Computed values

Q: What does r2SCAN give for BaCrS3 (P63/mmc)?
A: The worst-axis resistivity scaling figure of merit ρ0 × λ is 96.7 ×10⁻¹⁶ Ω m².

Task: estimate the r2SCAN result for CaPd2PtB (P4/mmm).
Answer: worst-axis resistivity scaling figure of merit ρ0 × λ 13.7 ×10⁻¹⁶ Ω m²

Task: estimate the r2SCAN result for Y2Ni4InGe3 (P-4m2).
Answer: worst-axis resistivity scaling figure of merit ρ0 × λ 17.9 ×10⁻¹⁶ Ω m²

Task: estimate the r2SCAN result for La2Cu5Si3 (Ibam).
Answer: worst-axis resistivity scaling figure of merit ρ0 × λ 19.5 ×10⁻¹⁶ Ω m²

Q: What does r2SCAN give for Eu5Ge3 (I4/mcm)?
A: The worst-axis resistivity scaling figure of merit ρ0 × λ is 113 ×10⁻¹⁶ Ω m² and the current spin polarisation P is 7 %.

Task: estimate the r2SCAN result for HfZr3 (Pmmn).
Answer: worst-axis resistivity scaling figure of merit ρ0 × λ 18.2 ×10⁻¹⁶ Ω m²

Task: estimate the r2SCAN result for Pd4AgTe (P21/m).
Answer: worst-axis resistivity scaling figure of merit ρ0 × λ 24.8 ×10⁻¹⁶ Ω m²

Q: What does r2SCAN give for Mg3Ni7B2 (R-3m)?
A: The worst-axis resistivity scaling figure of merit ρ0 × λ is 20.7 ×10⁻¹⁶ Ω m².

Task: estimate the r2SCAN result for Zr4TaFe5 (P4/mmm).
Answer: worst-axis resistivity scaling figure of merit ρ0 × λ 26.3 ×10⁻¹⁶ Ω m²

Task: estimate the r2SCAN result for Mg3In4Ga (I4/mmm).
Answer: worst-axis resistivity scaling figure of merit ρ0 × λ 15.3 ×10⁻¹⁶ Ω m²

Q: What does r2SCAN give for SrIr3Ge2 (P6/mmm)?
A: The worst-axis resistivity scaling figure of merit ρ0 × λ is 30.5 ×10⁻¹⁶ Ω m².

Task: estimate the r2SCAN result for Pd3CuZn4 (P4/mmm).
Answer: worst-axis resistivity scaling figure of merit ρ0 × λ 11.3 ×10⁻¹⁶ Ω m²

Q: What does r2SCAN give for Ca2Cu7Ga (P-4m2)?
A: The worst-axis resistivity scaling figure of merit ρ0 × λ is 14.8 ×10⁻¹⁶ Ω m².

Q: What does r2SCAN give for Ba3Ni(CN)3 (P63/m)?
A: The worst-axis resistivity scaling figure of merit ρ0 × λ is 181 ×10⁻¹⁶ Ω m².

Q: What does r2SCAN give for Ca2GdO3 (P-3m1)?
A: The worst-axis resistivity scaling figure of merit ρ0 × λ is 324 ×10⁻¹⁶ Ω m².

Task: estimate the r2SCAN result for Sc2Zn2Sn (P4/mbm).
Answer: worst-axis resistivity scaling figure of merit ρ0 × λ 30.0 ×10⁻¹⁶ Ω m²

Q: What does r2SCAN give for Sc9Ni5Ge8 (Immm)?
A: The worst-axis resistivity scaling figure of merit ρ0 × λ is 60.7 ×10⁻¹⁶ Ω m².

Task: estimate the r2SCAN result for Ti2Ta2C3 (C2/m).
Answer: worst-axis resistivity scaling figure of merit ρ0 × λ 26.9 ×10⁻¹⁶ Ω m²

Q: What does r2SCAN give for TaAuZn2 (P4/mmm)?
A: The worst-axis resistivity scaling figure of merit ρ0 × λ is 21.2 ×10⁻¹⁶ Ω m².

Q: What does r2SCAN give for TiV4Ga (Cmmm)?
A: The worst-axis resistivity scaling figure of merit ρ0 × λ is 27.2 ×10⁻¹⁶ Ω m².

Task: estimate the r2SCAN result for Mg3In2Sn2 (C2/m).
Answer: worst-axis resistivity scaling figure of merit ρ0 × λ 24.5 ×10⁻¹⁶ Ω m²

Task: estimate the r2SCAN result for MoNi (P21/m).
Answer: worst-axis resistivity scaling figure of merit ρ0 × λ 12.4 ×10⁻¹⁶ Ω m²

Task: estimate the r2SCAN result for Ni2ZnIn2 (Immm).
Answer: worst-axis resistivity scaling figure of merit ρ0 × λ 15.7 ×10⁻¹⁶ Ω m²

Task: estimate the r2SCAN result for Nb2VIr9 (P4/mmm).
Answer: worst-axis resistivity scaling figure of merit ρ0 × λ 16.4 ×10⁻¹⁶ Ω m²

Task: estimate the r2SCAN result for Mg2Pt5Au (Pbam).
Answer: worst-axis resistivity scaling figure of merit ρ0 × λ 12.4 ×10⁻¹⁶ Ω m²